First-principles data

LiMg$_4$Os$_2$H$_{13}$ in P6$_3$/mmc, #194 | r2SCAN | bulk modulus 68 GPa
VCo$_3$ in P6$_3$/mmc, #194 | r2SCAN + SOC | magnetic anisotropy constant -0.15 MJ/m³ | magnetic anisotropy energy -0.0099 meV per magnetic atom | spin magnetisation 0.50 T
Na2TlNbSe4 in Fmm2 | r2SCAN+rVV10 | formation energy -0.98 eV/atom
FeNbTe$_2$ in Pmna, #53 | r2SCAN+rVV10 | formation energy -0.35 eV/atom
Na2CeNpN4 in P2/m | r2SCAN | electron effective mass 3.50 m_e
BeCdO$_2$ in I-42d, #122, at a pressure of 6 GPa | PET-MAD-S 1.6 (machine-learned potential) | mean lattice thermal conductivity at 300 K 7.926 W/(m K) | lattice thermal conductivity across the c axis at 300 K 8.623 W/(m K) | lattice thermal conductivity along the c axis at 300 K 6.530 W/(m K) | mean lattice thermal conductivity at 300 K with a single isotope of each element 8.078 W/(m K)
NaMgAsO$_4$ in I-4, #82, at a pressure of 10 GPa | r2SCAN | lowest optical phonon at the zone centre (negative if imaginary) 166.0 cm⁻¹ | mean electronic relative permittivity 2.531 | long-wavelength refractive index (mean over directions) 1.591 | birefringence (extraordinary less ordinary index) -0.025
ScZr3Sb2 in I4mm, at 300 K | r2SCAN (remark: metallic, and in good metals electrons carry most of the heat; the lattice part leaves out scattering by electrons, so may be too high) | lattice thermal conductivity 10 W/(m K) | isotopically pure lattice thermal conductivity 11 W/(m K) | lattice thermal conductivity in 100 nm grains 7.2 W/(m K) | lattice thermal diffusivity 5.9 mm²/s | isochoric heat capacity 1.73 MJ/(m³ K) | heat capacity weighted anharmonic linewidth percent of frequency 0.67
Sr$_2$Co$_2$O$_5$ in Pm, #6 | HSE06 | computed band gap 0.00 eV
ZnO2 in Pa-3 | r2SCAN | mean linear thermal expansion at 300 K 9.1 ppm/K | mean linear thermal expansion from 300 to 1000 K 10.6 ppm/K | fully quasi harmonic thermal expansion at 300 K 9.5 ppm/K | mean Gruneisen parameter at 300 K 1.32 | thermal pressure at 300 K 4.4 MPa/K | zero point swelling 0.80 % of volume
rhombohedral CaSnF$_6$(01-12)/cuprite Cu$_2$O(111) | r2SCAN+rVV10 with HSE06 band edges | valence offset (film less substrate) -5.69 eV | conduction offset (film less substrate) 0.324 eV
TlBa2ReO6 in R-3 | r2SCAN | distance to the next valence band 0.89 eV